We ran r2SCAN+rVV10 shifted to the HSE06 gap on KMgBr2Cl in P21/m and found that its refractive index n at 4° from [100] (λ = 589 nm) is 1.73, its refractive index at 589 nm nearly normal to the ab plane is 1.75 and its index of refraction along b at a wavelength of 589 nm is 1.76.

We ran r2SCAN shifted to the HSE06 gap on Eu6 Np1 O12 in R-3 and found that its n(E ⊥ c) at 589 nm is 2.23 and its refractive index at 589 nm for light polarized along c is 2.14.

We ran r2SCAN+rVV10 shifted to the HSE06 gap on layered cesium antimony iodide and found that its n(E ⊥ c) at 589 nm is 3.27 and its refractive index at 589 nm for light polarized along c is 3.19.

We ran r2SCAN shifted to the HSE06 gap on K1 O3 Pb1 Rb1 in C2/c and found that its n(589 nm) for E ⊥ bc is 1.84, its refractive index at 589 nm for light polarized along c is 1.93 and its index of refraction along b at a wavelength of 589 nm is 1.99.

When Ni1 O24 P6 Sn2 Ti3 in R3 is calculated with r2SCAN+U shifted to the HSE06 gap, the n(E ⊥ c) at 589 nm is 1.93 and the refractive index at 589 nm for light polarized along c is 1.96.

We ran r2SCAN shifted to the HSE06 gap+SOC on N8 O6 P6 Pb3 in P-3 and found that its n(E ⊥ c) at 589 nm is 2.16 and its refractive index at 589 nm for light polarized along c is 2.20.

When Rb2MgGeTe4 in I-42m is calculated with r2SCAN+rVV10 shifted to the HSE06 gap, the n(E ⊥ c) at 589 nm is 2.73 and the refractive index at 589 nm for light polarized along c is 3.01.

When C12H8Cl2N2 in P21/c is calculated with r2SCAN+rVV10 shifted to the HSE06 gap, the refractive index at 589 nm at 18° to the c axis is 1.95, the index of refraction along b at a wavelength of 589 nm is 2.32 and the refractive index n at 17° from [100] (λ = 589 nm) is 2.35.

We ran r2SCAN+U shifted to the HSE06 gap on Cl6 In1 Li1 Mn1 in P42nm and found that its n(E ⊥ c) at 589 nm is 1.86 and its refractive index at 589 nm for light polarized along c is 1.88.

We ran r2SCAN shifted to the HSE06 gap on Ca2 P3 Zn2 in C2/m and found that its index of refraction along b at a wavelength of 589 nm is 3.34, its refractive index n at 3° from [100] (λ = 589 nm) is 3.50 and its refractive index at 589 nm nearly normal to the ab plane is 3.96.

When Np1 O5 P1 in Pnma is calculated with r2SCAN shifted to the HSE06 gap, the refractive index at 589 nm for light polarized along a is 2.06, the index of refraction along b at a wavelength of 589 nm is 1.86 and the refractive index at 589 nm for light polarized along c is 1.84.

When Se4 Te1 Zr1 in C2/m is calculated with r2SCAN+rVV10 shifted to the HSE06 gap, the refractive index at 589 nm at 9° to the c axis is 4.39, the principal refractive index at 589 nm (axis close to the bc-plane normal) is 3.97 and the index of refraction along b at a wavelength of 589 nm is 5.43.

When Br1 Gd1 H2 in R-3m is calculated with r2SCAN+rVV10 shifted to the HSE06 gap, the n(E ⊥ c) at 589 nm is 2.39 and the refractive index at 589 nm for light polarized along c is 2.22.

We ran r2SCAN shifted to the HSE06 gap on InAsO4 in I41/a and found that its n(E ⊥ c) at 589 nm is 2.01 and its refractive index at 589 nm for light polarized along c is 1.97.

When cadmium metaarsenate in P-31m is calculated with r2SCAN shifted to the HSE06 gap, the n(E ⊥ c) at 589 nm is 1.94 and the refractive index at 589 nm for light polarized along c is 1.89.

We ran r2SCAN+rVV10 shifted to the HSE06 gap on BaIn2Te4 in Cccm and found that its refractive index at 589 nm for light polarized along a is 3.39, its index of refraction along b at a wavelength of 589 nm is 3.01 and its refractive index at 589 nm for light polarized along c is 3.02.

We ran r2SCAN+rVV10 shifted to the HSE06 gap on RaLa2Br8 in C2/m and found that its refractive index at 589 nm at 42° to the c axis is 2.00, its refractive index n at 28° from [100] (λ = 589 nm) is 2.06 and its index of refraction along b at a wavelength of 589 nm is 2.06.

We ran r2SCAN shifted to the HSE06 gap on Ba2MgSi2O7 in P-421m and found that its n(E ⊥ c) at 589 nm is 1.67 and its refractive index at 589 nm for light polarized along c is 1.69.

When Mo5 O16 Pa1 in P2 is calculated with r2SCAN+U shifted to the HSE06 gap, the index of refraction along b at a wavelength of 589 nm is 2.51, the refractive index at 589 nm at 40° to the c axis is 2.93 and the refractive index n at 39° from [100] (λ = 589 nm) is 3.84.

When Cs1 Mg1 Pb1 Rb1 in Ama2 is calculated with r2SCAN shifted to the HSE06 gap, the refractive index at 589 nm for light polarized along a is 2.91, the index of refraction along b at a wavelength of 589 nm is 2.45 and the refractive index at 589 nm for light polarized along c is 2.00.

When Ce1 Cs2 Li2 O4 in C2/m is calculated with r2SCAN shifted to the HSE06 gap, the refractive index at 589 nm nearly normal to the ab plane is 1.88, the index of refraction along b at a wavelength of 589 nm is 1.96 and the refractive index n at 7° from [100] (λ = 589 nm) is 1.97.

When Rb2RuCl4F2 in C2/m is calculated with r2SCAN+rVV10 shifted to the HSE06 gap, the refractive index n at 10° from [100] (λ = 589 nm) is 1.70, the index of refraction along b at a wavelength of 589 nm is 1.87 and the refractive index at 589 nm nearly normal to the ab plane is 1.88.

We ran r2SCAN shifted to the HSE06 gap on Cu4IBr2Cl in I-42m and found that its n(E ⊥ c) at 589 nm is 2.26 and its refractive index at 589 nm for light polarized along c is 2.27.

When NiHCl4 in P-1 is calculated with r2SCAN+U+rVV10 shifted to the HSE06 gap, the refractive index at 589 nm in a direction 36° from the b axis is 1.77, the refractive index n at 40° from [100] (λ = 589 nm) is 1.81 and the refractive index at 589 nm nearly normal to the ab plane is 2.43.

When Ag2 F8 K1 Zr1 in P-1 is calculated with r2SCAN shifted to the HSE06 gap, the refractive index at 589 nm at 16° to the c axis is 0.91, the refractive index n at 22° from [100] (λ = 589 nm) is 1.52 and the refractive index at 589 nm in a direction 30° from the b axis is 1.64.

We ran r2SCAN+U shifted to the HSE06 gap on Cr1 O6 Pu1 Sr2 in P-1 and found that its RI (λ = 589 nm, ⊥ ab plane) is 2.20, its refractive index n at 16° from [100] (λ = 589 nm) is 2.48 and its refractive index at 589 nm in a direction 16° from the b axis is 2.49.

We ran r2SCAN+U shifted to the HSE06 gap on Zr11VO24 in P1 and found that its refractive index at 589 nm at 46° to the c axis is 2.09, its refractive index n at 43° from [100] (λ = 589 nm) is 2.15 and its refractive index at 589 nm in a direction 28° from the b axis is 2.16.

When F6 Fe1 Ti1 in P-1 is calculated with r2SCAN+U shifted to the HSE06 gap, the refractive index at 589 nm in a direction 43° from the b axis is 1.63, the refractive index n at 45° from [100] (λ = 589 nm) is 1.84 and the refractive index at 589 nm at 46° to the c axis is 1.92.

We ran r2SCAN+rVV10 shifted to the HSE06 gap on C22H24Cl2N2O4 in P-1 and found that its refractive index at 589 nm at 39° to the c axis is 1.66, its refractive index n at 45° from [100] (λ = 589 nm) is 1.76 and its refractive index at 589 nm in a direction 43° from the b axis is 2.09.

We ran r2SCAN+rVV10 shifted to the HSE06 gap on As1 Ba4 O1 Sb1 in I4mm and found that its n(E ⊥ c) at 589 nm is 3.11 and its refractive index at 589 nm for light polarized along c is 3.55.

We ran r2SCAN+rVV10 shifted to the HSE06 gap on Li2AgLaBr6 in R3 and found that its n(E ⊥ c) at 589 nm is 1.95 and its refractive index at 589 nm for light polarized along c is 1.93.

When I1 In1 Mg1 O6 in P-31c is calculated with r2SCAN shifted to the HSE06 gap, the n(E ⊥ c) at 589 nm is 1.92 and the refractive index at 589 nm for light polarized along c is 1.86.